First-principles data

Task: estimate the MS2 result for tetragonal SrRu2Sn2 (I4/mmm, #139).
Answer: N(E) within ~0.2 eV of EF 0.443 states/eV per atom

Task: estimate the r²SCAN result for orthorhombic Zr6C2O (Pnnm, #58).
Answer: modulus of rigidity 70.7 GPa, Young's modulus 184 GPa, transverse contraction ratio 0.30, ρ_calc 6.48 g/cc, modulus of hydrostatic compression 152 GPa and universal anisotropy 0.24